Simulation summary

Q: What does MACE-MPA-0 (machine-learned potential) give for NbCrB₂ in Pm?
A: The conventional cell volume is 40.28 Å³ and the number of atoms in the cell is 4.

Q: What does GFN1-xTB (tight binding) give for ZrS in P6₃/mmc (remark: doubtful: it relaxed to a cell whose proportions differ from the given one's by over 8%)?
A: The volume of the unit cell (4 atoms) is 79.49 Å³ and the volume per atom is 19.87 Å³.

Q: What does r²SCAN+U give for FeB₂O₄ in Pc?
A: The unit cell volume (Z = 2) is 120.4 Å³.

Task: estimate the HSE06 result for In in I4/mmm.
Answer: unit cell volume (2 atoms) 53.26 Å³ and volume per atom 26.63 Å³

Q: What does PBEsol give for InAl₂B₂BiSb₄ in Imm2?
A: The unit cell volume is 502.6 Å³, the number of atoms in the cell is 20 and the volume per atom is 25.13 Å³.

Task: estimate the r²SCAN+U result for KCuNiF6 in Imma.
Answer: unit cell volume (Z = 4) 509.4 Å³

Task: estimate the PBEsol result for Rb3SbF6 in R3.
Answer: cell volume (hexagonal axes, 30 atoms) 625.9 Å³ and volume per atom 20.86 Å³

Task: estimate the HSE06 result for Al₁₁V₄O₂₄ in R3.
Answer: unit cell volume (hexagonal axes) 1055 Å³ and number of formula units Z 3